{"compound": "Sr5Ge5Si2", "space_group": "C2/m", "method": "DFT (r2SCAN)", "strontium 4d density of states at the Fermi energy per eV per strontium atom": 0.26, "germanium 4s density of states at the Fermi energy per eV per germanium atom": 0.017, "germanium 4p density of states at the Fermi energy per eV per germanium atom": 0.33, "silicon 3p density of states at the Fermi energy per eV per silicon atom": 0.22}
{"compound": "CrNb₂Te₂Se₄", "space_group": "P1", "method": "r2SCAN+rVV10", "chromium 3d density of states at the Fermi energy per eV per chromium atom": 0.19, "niobium 4d density of states at the Fermi energy per eV per niobium atom": 1.49, "tellurium 5s density of states at the Fermi energy per eV per tellurium atom": 0.003, "tellurium 5p density of states at the Fermi energy per eV per tellurium atom": 0.23, "selenium 4p density of states at the Fermi energy per eV per selenium atom": 0.19}
{"compound": "V-Mo-Al compound V₂MoAl", "space_group": "P4/mmm", "method": "DFT (r2SCAN)", "vanadium 3d density of states at the Fermi energy per eV per vanadium atom": 0.89, "molybdenum 4d density of states at the Fermi energy per eV per molybdenum atom": 0.27, "aluminum 3p density of states at the Fermi energy per eV per aluminum atom": 0.085}
{"compound": "calcium chromium carbide (CaCrC)", "space_group": "P4/nmm", "method": "r2SCAN+rVV10", "calcium 3d density of states at the Fermi energy per eV per calcium atom": 0.31, "chromium 3d density of states at the Fermi energy per eV per chromium atom": 0.72, "carbon 2p density of states at the Fermi energy per eV per carbon atom": 0.14}